First-principles data

Calculations on Rb₂VI₅Br (I4mm) with SevenNet-0 (machine-learned potential) (remark: doubtful: it relaxed to a cell whose proportions differ from the given one's by over 8%) yield a unit cell volume of 766.5 Å³ and a number of atoms in the cell of 18.